crystal	symmetry	theory	result
Sr₂Au₃Sn	Imm2	r2SCAN	total DOS at the Fermi energy calculated with SOC 0.52 per eV per atom
Ta₄ZnGaC₂	P6̄m2	r2SCAN	total DOS at the Fermi energy calculated with SOC 0.35 per eV per atom
Ti₆TaRh₅	Immm	r2SCAN	total DOS at the Fermi energy calculated with SOC 0.68 per eV per atom; SOC-corrected cohesive energy 5.84 eV/atom
SrMgSn	Pnma	r2SCAN	total DOS at the Fermi energy calculated with SOC 0.03 per eV per atom
FeNi₉Pt₂	P4/mmm	r2SCAN	total DOS at the Fermi energy calculated with SOC 0.95 per eV per atom; SOC-corrected cohesive energy 4.76 eV/atom
TiWRe	Cmcm	r2SCAN	total DOS at the Fermi energy calculated with SOC 0.39 per eV per atom
Ta₂Mn₃Ge	P6₃/mmc	r2SCAN	total DOS at the Fermi energy calculated with SOC 0.77 per eV per atom
Cr₂TiTe₄	Cm	r2SCAN	total DOS at the Fermi energy calculated with SOC 0.36 per eV per atom
WNi2Ru	P4/mmm	r2SCAN	total DOS at the Fermi energy calculated with SOC 0.63 per eV per atom; SOC-corrected cohesive energy 5.71 eV/atom
MgAu₁₄Zn	P4/mmm	r2SCAN	total DOS at the Fermi energy calculated with SOC 0.31 per eV per atom
Ag₆ThBr₁₂	R3̄	r2SCAN+rVV10	total DOS at the Fermi energy calculated with SOC 0.29 per eV per atom
Rh₈SbTe₂	Immm	r2SCAN	total DOS at the Fermi energy calculated with SOC 0.86 per eV per atom
YPtAl	P21/m	r2SCAN	total DOS at the Fermi energy calculated with SOC 0.54 per eV per atom; SOC-corrected cohesive energy 5.48 eV/atom
Pd6Au5Bi	Immm	r2SCAN	total DOS at the Fermi energy calculated with SOC 0.31 per eV per atom
CeNi2Sb2	P4/nmm	r2SCAN	total DOS at the Fermi energy calculated with SOC 0.51 per eV per atom
La2MgPd3Sn4	P-4m2	r2SCAN	total DOS at the Fermi energy calculated with SOC 0.40 per eV per atom